Calculated properties

B-Nb2O5 (C2/c) was studied in DFT-r2SCAN, where its unit cell volume equals 338.0 Å³ and its number of formula units Z equals 4. monoclinic AgCuGeSe3 (Cc) was studied in PET-MAD-S 1.6 (machine-learned potential), where its unit cell volume equals 565.9 Å³, its number of atoms in the cell equals 24 and its volume per atom equals 23.58 Å³.